Computed values

| compound | space group | theory | result |
|---|---|---|---|
| Mo2CoAs3 | P63/mmc | DFT (r2SCAN) | unit-cell volume (12 atoms) 183.4 Å³ |
| NaBe2BO3F2 | No. 155 | SevenNet-l3i5 (machine-learned potential) | unit-cell volume (hexagonal axes, 27 atoms) 297.2 Å³ |